the Nb-Ru-Ag compound Nb$_3$Ru$_4$Ag in I4/mmm, No. 139 was studied in r²SCAN, where its conventional cell volume equals 250.1 Å³ and its number of atoms in the cell equals 16.
the V-Mo-Ru compound V$_2$MoRu$_3$ in P4/mmm, No. 123 was studied in MACE-MPA-0 (machine-learned potential), where its conventional cell volume (Z = 1) equals 83.78 Å³.
Ag5 Sb2 Sm1 in P4/nmm, #129 was studied in r²SCAN, where its unit cell volume equals 341.0 Å³ and its number of formula units Z equals 2.
Within HSEsol, Tc$_2$GaAlGeSi in P4mm, No. 99 is found to have a volume of the unit cell (6 atoms) of 80.70 Å³ and a volume per atom of 13.45 Å³.